Calculated properties

With DFT-r2SCAN, we obtain for Sc2WFe3 [P63/mmc, hexagonal] a cell volume V of 184.0 Å³ and a number of atoms in the cell of 12.
Calculations on MgZnO2 [R-3m, rhombohedral] with DFT-PBEsol yield a cell volume V (hexagonal axes) of 114.4 Å³, a number of formula units Z of 3 and a volume per atom of 9.533 Å³.
Calculations on Ga2SeS2 [I41md] with r²SCAN+rVV10 yield a cell volume V of 486.4 Å³ and a number of atoms in the cell of 20.
Calculations on SrTiNiAs2 [I-4m2, tetragonal] with SevenNet-0 (machine-learned potential) yield a cell volume V of 203.7 Å³ and a number of formula units Z of 2.